DFT results

Calculations on NaLa2RuO6 (P21/c) with r2SCAN shifted to the HSE06 gap yield a refractive index at long wavelengths of 2.22, an electronic permittivity of 4.92, a refractive index at 589 nm of 2.33, a birefringence at long wavelengths of 0.050, a birefringence at 589 nm of 0.068 and a Abbe number of 12.
Calculations on europous bromide (P4/n) with r2SCAN+rVV10 yield a rms displacement at 298 K (Eu, c) of 0.126 Å, a rms displacement at 298 K (Eu, perpendicular to c) of 0.123 Å, a rms displacement at 298 K (Br, c) of 0.134 Å and a rms displacement at 298 K (Br, perpendicular to c) of 0.128 Å.
With DFT-r2SCAN, we obtain for Y5Sc4In4 (I4/m) an absorption of a small sphere in water (400 to 700 nm) of 24 μm²/μm³ and an absorption of a small sphere in water (700 to 1350 nm) of 5.5 μm²/μm³.
Calculations on N₂O₄IF₅ (P-1) with r2SCAN+rVV10 shifted to the HSE06 gap yield an onset of direct absorption at 1 per μm of 3.29 eV, a calculated onset above band gap of 0.03 eV, an onset of direct absorption at 10 per μm of 3.32 eV, a direct absorption at 589 nm of 0.00 per μm and an efficiency of an ideal solar cell 0.5 μm thick by direct absorption of 2.3 %.
With DFT-r2SCAN, we obtain for V₂CuSn intermetallic (P4/mmm) (remark: metallic, and in good metals electrons carry most of the heat) a bulk over shear modulus of 2.83, a longitudinal sound speed of 4.79 km/s, a transverse sound speed of 2.34 km/s, a mean sound speed of 2.63 km/s, a Debye temperature of 316 K and a minimum lattice thermal conductivity of 0.86 W/(m K).
Calculations on scandium(III) iodide (R-3) (-3% isotropic strain within the (0001) plane) with rVV10 yield a calculated smallest direct gap of 1.946 eV.
With DFT-HSE06, we obtain for scheelite strontium tungsten oxide a calculated smallest direct gap of 6.175 eV.
With PET-OMAD-S (machine-learned potential), we obtain for the (11-20) facet of TiAuAl intermetallic (P6₃/mmc) (film thickness 6.6 Å) a surface energy of 1.67 J/m².
Calculations on the (0001) facet of tantalum nickel phosphide (TaNiP₈) (P-31c) (outermost layer a half layer of Ni, subsurface P) with DFT-r2SCAN yield a tensile surface stress averaged over directions of 1.0 N/m.
With DFT-r2SCAN, we obtain for BaLaPd₂Sn₄ intermetallic (Amm2) (remark: metallic, and in good metals electrons carry most of the heat) a bulk over shear modulus of 2.31, a longitudinal sound speed of 3.78 km/s, a transverse sound speed of 1.98 km/s, a mean sound speed of 2.21 km/s, a Debye temperature of 221 K and a minimum lattice thermal conductivity of 0.48 W/(m K).
With DFT-HSE06, we obtain for the (110) facet of beryllium cadmium oxide (BeCdO₂) (I-42d) (film thickness 8.2 Å) a surface ionization energy of 6.67 eV.
With DFT-r2SCAN, we obtain for the (111) facet of zirconium silicide (Zr₂Si₃) (Pmmn) a surface energy of 1.57 J/m².
Calculations on rubidium lithium chromium oxide (RbLiCrO₄) (P6₃) with DFT-r2SCAN yield a calculated least direct gap of 3.32 eV.
Calculations on Y₂Mn₂Zn₁₅ intermetallic (R-3m) with DFT-r2SCAN yield a largest spin moment within a sphere of 3.79 μB.
With r2SCAN+rVV10, we obtain for zinc manganese telluride (ZnMnTe₂) (P-4m2) a volume of 29.4 Å³ per atom.
With DFT-r2SCAN, we obtain for Ca6Ag5Al (Immm) a unscreened plasma energy of free electrons of 4.83 eV, a least unscreened plasma energy over polarisations of 4.16 eV, a lowest plasmon of 10.31 eV, a plasmonic quality −ε1/ε2 at 633 nm of 0.84, a sunlight absorbed by an opaque piece of 30 % and a daylight through a 10 nm film of 52 %.
With DFT-r2SCAN, we obtain for Mg2BeO3 (Cmc21) a calculated band gap of 5.15 eV.
With DFT-r2SCAN, we obtain for Y2Ni3AgGe4 (P-4m2) a width of hyperbolic range of 0.00 eV and a mean interband ε2 from 800 to 2500 nm of 27.
Calculations on SnTi₂MgSrO₈ (Cm) with DFT-HSE06 yield a mean distance from the Mg site to its 6 nearest neighbours of 2.245 Å.
Calculations on PtSe₂I₆ (P-1) with rVV10 yield a shear modulus (Hill average) of 7.02 GPa, a Young's modulus (Hill average) of 18.48 GPa and a Poisson's ratio (Hill average) of 0.317.
Calculations on A15 AuTa₃ (uniaxial strain ∥ [001]: -0.5%) with HSE12s yield a lowest optical phonon at the zone centre (negative if imaginary) of 80.78 cm⁻¹.
With r2SCAN+rVV10, we obtain for the (110) facet of B2 caesium iodide (outermost layer CsI, subsurface CsI, from the bulk band edges) a surface ionization energy of 5.45 eV. Measurements on CsI (Pm-3m) find a surface ionisation energy of 6.4 eV (photoemission threshold).
With HSE06 + spin-orbit coupling, we obtain for free carriers (electrons) in tellurium(IV) oxide (C2/c) a highest power factor over relaxation time (300 K) of 7.1 ×10¹⁰ W/(m K² s), a highest power factor over relaxation time (600 K) of 23 ×10¹⁰ W/(m K² s) and a highest power factor over relaxation time (900 K) of 48 ×10¹⁰ W/(m K² s).
Calculations on strontium metatantalate (P4/mmm) (+2% isotropic strain within the (001) plane) with TPSS yield a calculated band gap of 2.13 eV. In experiments on unstrained SrTa2O6 (orthorhombic, Pnma), the band gap is 4.4 eV.